Calculated properties

We ran PBEsol on Pd$_{5}$Mn$_{2}$Sb in I4/mmm and found that its cell volume V is 238.0 Å³ and its number of formula units Z is 2. When CaMnPH in P4/nmm is calculated with r2SCAN, the cell volume V is 126.2 Å³ and the number of formula units Z is 2. When 2H-SnS$_{2}$ is calculated with PBEsol+D3, the cell volume V is 65.17 Å³ and the number of atoms in the cell is 3. When Sn$_{2}$SSe$_{3}$ in Cm is calculated with PET-OMat-S+D3(BJ) (machine-learned potential), the cell volume V is 601.2 Å³ and the number of atoms in the cell is 24. When CuFe2O2F4 in P42/mnm is calculated with r2SCAN+rVV10, the cell volume V (Z = 2) is 194.0 Å³. When Li$_{2}$Ag$_{2}$IrO$_{4}$ in P4$_{2}$/m is calculated with r2SCAN, the cell volume V is 220.7 Å³ and the number of formula units Z is 2. We ran r2SCAN on Sc$_{4}$Ta$_{2}$C$_{5}$ in Cm and found that its cell volume V (22 atoms) is 291.9 Å³ and its volume per atom is 13.27 Å³. We ran r2SCAN on KAl(NH$_{2}$)$_{4}$ in C222$_{1}$ and found that its cell volume V is 564.5 Å³ and its number of formula units Z is 4. We ran r2SCAN on Y$_{2}$Tc$_{3}$Os in R$\bar{3}$m and found that its cell volume V (hexagonal axes) is 328.0 Å³, its number of formula units Z is 3 and its volume per atom is 18.22 Å³. We ran r2SCAN on CaAg$_{10}$In$_{2}$ in Fmmm and found that its cell volume V (Z = 4) is 1029 Å³. When NiGeSTe in R3m is calculated with PET-OMat-S (machine-learned potential), the cell volume V (hexagonal axes, Z = 3) is 227.8 Å³. When BaGa in P-1 is calculated with optPBE-vdW, the cell volume V (Z = 4) is 270.6 Å³. When TiMo$_{2}$C$_{2}$ in Pbcn is calculated with PBEsol, the cell volume V (40 atoms) is 454.4 Å³. We ran r2SCAN on CeRe3C2 in P6/mmm and found that its cell volume V is 79.14 Å³ and its number of atoms in the cell is 6. We ran PBEsol on Ni$_{3}$Cu$_{3}$Sb$_{2}$ in Pmm2 and found that its cell volume V (Z = 1) is 105.6 Å³ and its volume per atom is 13.20 Å³. We ran r2SCAN on NbMn$_{2}$Si$_{2}$ in I4/mmm and found that its cell volume V (10 atoms) is 137.2 Å³.